Computed values

r²SCAN with independent particles and HSE06's gap, at long wavelengths gives CdZn4Se5 (I-4m2) a long-wave birefringence by independent particles of 0.008 and a long-wave refractive index by independent particles of 2.47.
r²SCAN+U with independent particles and r²SCAN+U's gap, at long wavelengths predicts that double perovskite Sr₂CuTeO₆ has a long-wave birefringence by independent particles of 0.085 and a long-wave refractive index by independent particles of 2.09.